r2SCAN predicts that Ag$_8$Au$_2$Zn$_3$ (P$\bar{1}$) has a formation energy of 0.01 eV/atom.
r2SCAN+rVV10 predicts that BAsO$_3$ (P2$_1$/c) has an electron effective mass of 1.20 m_e.